Simulation summary

Cu-Au-Al compound CuAu₆Al [#123] / DFT (PBEsol) / volume 16.0 A^3/atom